Se4 Sn1 Zn3 (#139) by DFT-PBEsol -> average DOS within approximately ±0.2 eV of the Fermi level 0.227 states/eV per atom
PdAuZn2 (P4/mmm), (001) surface, ending in half a plane of Au over Zn by DFT-r2SCAN -> workfunction 4.71 eV
La1 O2 Zn1 (#2) by DFT-r2SCAN -> magnetic moment 0.00 μ_B/atom
Tl2S (P31m) by r²SCAN+rVV10 -> calculated band-gap energy 1.16 eV; vs observed: Tl2S (R-3): band gap 1.0 eV (approximate)